Computed values

CrAu4 (space group I4/m, no. 87) was studied in r²SCAN (remark: other calculations of this phase find no net moment), where its total spin moment per formula unit equals 3.98 μB.
Within r²SCAN, Hf2FeRh (space group Fm-3m) is found to have a total spin moment per formula unit of 0.00 μB.
Within r²SCAN, TlGaO3 (space group P63/mmc) is found to have a total spin moment per formula unit of 0.00 μB.
Within r²SCAN+rVV10, Mg2Co3Ga (space group R-3m, no. 166) is found to have a total spin moment per formula unit of 4.19 μB.
Within r²SCAN, CdBe2O3 (space group Pca21, no. 29) is found to have a total spin moment per formula unit of 0.00 μB.
Within PBEsol+SOC, Mn2PdAuSb2 (space group P-4m2, no. 115) (remark: another spin order may be lower) is found to have a total spin moment per formula unit of 8.97 μB.
Within PBEsol+SOC, BaCo2O6 (space group P-31m, no. 162) (remark: another spin order may be lower) is found to have a total spin moment per formula unit of 3.99 μB.
Li2Fe3Si3 (space group P4/nmm, no. 129) was studied in r²SCAN (remark: the magnetic order is undecided), where its total spin moment per formula unit equals 0.00 μB.
Within PBEsol, Co4PtNi (space group P6/mmm) is found to have a total spin moment per formula unit of 7.95 μB.
Mo8O21 (space group C2, no. 5) was studied in HSE06, where its total spin moment per formula unit equals 0.00 μB.
Within r²SCAN+rVV10, GaSnSbSe5 (space group Pnma) is found to have a total spin moment per formula unit of 0.00 μB.
YInN2 (space group R-3m) was studied in r²SCAN, where its total spin moment per formula unit equals 0.00 μB.
NH4FeS2 (space group C2/c, no. 15) was studied in r²SCAN+rVV10, where its total spin moment per formula unit equals 0.00 μB.
Na2MnGeO4 (space group Pc, no. 7) was studied in r²SCAN+U, where its total spin moment per formula unit equals 0.00 μB.
Within r²SCAN, Th3Ge2 (space group P4/mbm, no. 127) is found to have a total spin moment per formula unit of 0.00 μB.
Within PBEsol, FeCoMnNi (space group Pmmm, no. 47) (remark: another spin order may be lower) is found to have a total spin moment per formula unit of 4.15 μB.